Calculated properties

Formula  Symmetry  Case  Method  Result
Fe<sub>2</sub>Pt<sub>3</sub>Cu<sub>2</sub>  Cmmm, orthorhombic  -  DFT-r2SCAN  magnitude of m<sub>s</sub>(Fe) with SOC 3.27 Bohr magnetons; net μ<sub>spin</sub> (SOC) 7.25 μB per formula unit
SrRu<sub>2</sub>SiP(001) surface  I4mm, tetragonal  top layer P, then 2 Ru  DFT-r2SCAN  work function 5.35 eV